Computed values

When In4GeP2Te [I-42m] is calculated with DFT (r2SCAN), the unit cell volume is 464.1 Å³ and the number of atoms in the cell is 16. When ordered Hf0.5Zr0.5S2 [Imma, #74] is calculated with r2SCAN+rVV10, the unit cell volume (24 atoms) is 552.2 Å³.